First-principles data

* Ga2Ti3N (P4_132): PBEsol unit cell volume (24 atoms) 312.6 Å³
* Al5GaSbAs5 (P3m1): r2SCAN unit-cell volume 286.9 Å³, number of atoms in the cell 12